compound & space group & method & remark & result \\
\hline
Y3Sc2InN6 & Cm & PET-MAD-S 1.6 (machine-learned potential) & - & cell volume 317.9 Å³; number of formula units Z 2 \\
hafnium zirconium tin sulfide Hf2ZrSn2S10 & Cm & SevenNet-0+D3(BJ) (machine-learned potential) & - & volume of the unit cell 652.4 Å³; number of formula units Z 2; volume per atom 21.75 Å³ \\
titanium niobium nitride TiNbN2 & P4/mmm & PBE & - & cell volume V 41.29 Å³; number of atoms in the cell 4 \\
bismuth cadmium oxide BiCdO3 & R3 & r²SCAN & - & cell volume V (hexagonal axes) 432.3 Å³; number of atoms in the cell 30; volume per atom 14.41 Å³ \\
Ba10LaMg & I4/mmm & MACE-MPA-0 (machine-learned potential) & doubtful: it relaxed to a cell whose proportions differ from the given one's by over 8% & cell volume V (Z = 2) 1349 Å³ \\
vanadium tungsten nitride VWN & Imma & LDA & - & unit-cell volume (12 atoms) 131.2 Å³; volume per atom 10.93 Å³ \\
tantalum niobium antimonide TaNbSb2 & Imm2 & PBEsol & - & unit cell volume 165.4 Å³; number of formula units Z 2 \\
LiMn2O10P2 & P1 & r²SCAN+U & - & unit cell volume (Z = 1) 158.2 Å³ \\
Ag16In15Se8TaTe24 & P1 & r²SCAN+rVV10 & - & conventional cell volume (64 atoms) 2036 Å³ \\
scandium rhodium telluride ScRhTe & F-43m & optB88-vdW & - & unit cell volume 255.7 Å³; number of formula units Z 4; volume per atom 21.31 Å³ \\
ordered W0.8Mo0.2 & I4/mmm & r²SCAN & - & volume of the conventional unit cell (10 atoms) 158.6 Å³; volume per atom 15.86 Å³ \\
CaSF & C2/m & r²SCAN & - & unit-cell volume (12 atoms) 224.5 Å³ \\